Calculations on the (20-5) surface plane of Sn3Gd8O8 in C2/m (terminated by 2 O over O) with r²SCAN yield a specific surface energy of 0.9 J/m^2. With r²SCAN, we obtain for the (10-2) surface plane of Ta2Ca4O9 in P21/c a specific surface energy of 1.2 J/m^2. Calculations on the (100) surface plane of SnAgLi2 in F-43m (terminated by a half layer of LiAg over LiSn) with r²SCAN yield a specific surface energy of 0.9 J/m^2. Calculations on the (010) surface plane of double perovskite bismuth nickel manganese oxide in P21/c (terminated by O over O and Bi) with r2SCAN+U yield a specific surface energy of 1.1 J/m^2. Calculations on the (20-3) surface plane of PdSiS3 in C2/m with r2SCAN+rVV10 yield a specific surface energy of 0.2 J/m^2. Calculations on the (611) surface plane of Zr4Sb3 in I-43d with r²SCAN yield a specific surface energy of 1.2 J/m^2. Calculations on the (001) surface plane of PtTa in Pmma (14.9 Å thick layer) with PET-OMAD-S (machine-learned potential) yield a specific surface energy of 2.5 J/m^2. Calculations on the (100) surface plane of γ-brass Zn8Au5 (terminated by a half layer of Au over 2 Zn) with r²SCAN yield a specific surface energy of 1.0 J/m^2. With r²SCAN, we obtain for the (311) surface plane of spinel-type Al2HgSe4 a specific surface energy of 0.4 J/m^2. Calculations on the (01-18) surface plane of Fe7Sc3B2 in R-3m with r²SCAN yield a specific surface energy of 2.4 J/m^2. Calculations on the (10-13) surface of wurtsalt ZnZrN2 in P3m1 with r²SCAN (remark: may be polar) yield a specific surface energy of 1.6 J/m^2. With r2SCAN+rVV10, we obtain for the (10-2) surface of Rb3SmP2S8 in P21 (ending in Rb over 2 S, S (out of PS2), Rb, PS (out of PS2) and P) a specific surface energy of 0.2 J/m^2. Calculations on the (10-10) surface plane of PbTi2C in P63/mmc (terminated by Pb (out of Ti2Pb) over 2 Ti (out of Ti2Pb) and 2 C) with r²SCAN yield a specific surface energy of 1.5 J/m^2. Calculations on the (0001) surface plane of CuAsO3 in R-3 (terminated by a half layer of As over 3 O) with r²SCAN yield a specific surface energy of 0.3 J/m^2. Calculations on the (110) surface plane of CoRuMgSi in F-43m (10.3 Å thick layer) with r²SCAN yield a specific surface energy of 1.9 J/m^2. With PET-OMat-S (machine-learned potential), we obtain for the (101) surface of Fe2Co4CGe2 in I4/mmm (12.4 Å film) a specific surface energy of 1.6 J/m^2.